Computed values

Formula; Symmetry; Method; Result
AlGa3N2Sb2; Cm, #8; rev-vdW-DF2; "volume of the conventional unit cell 299.9 Å³; number of formula units Z 2; volume per atom 18.75 Å³"
CaCd2As2; P-3m1; DFT-PBEsol; volume of the conventional unit cell (5 atoms) 117.1 Å³
TiIrRhCu; F-43m, #216; r2SCAN+SOC; "volume of the conventional unit cell 218.9 Å³; number of atoms in the cell 16"
BaBiBS4; C2/m, #12; DFT (LDA); "volume of the conventional unit cell 642.0 Å³; number of formula units Z 4"